[r²SCAN and r²SCAN+rVV10] YGaS3 in Ama2, No. 40 (remark: signs depend on the cell's orientation): linear electro-optic coefficient r33 = 3.48 pm/V, linear electro-optic coefficient r23 = -2.40 pm/V, linear electro-optic coefficient r13 = -1.55 pm/V, linear electro-optic coefficient r51 = -1.31 pm/V, linear electro-optic coefficient r42 = -0.77 pm/V
[DFT-r2SCAN] α-barium pentafluoroaluminate (remark: signs depend on the cell's orientation): linear electro-optic coefficient r52 = 0.70 pm/V, linear electro-optic coefficient r41 = 0.61 pm/V, linear electro-optic coefficient r63 = 0.35 pm/V
[DFT-r2SCAN] SrAg2GeS4 in I222, No. 23 (remark: signs depend on the cell's orientation): linear electro-optic coefficient r52 = -3.56 pm/V, linear electro-optic coefficient r41 = -2.58 pm/V, linear electro-optic coefficient r63 = -1.94 pm/V
[r²SCAN and r²SCAN+rVV10] barium iodide in P-62m, No. 189 (remark: signs depend on the cell's orientation): linear electro-optic coefficient r11 = 0.82 pm/V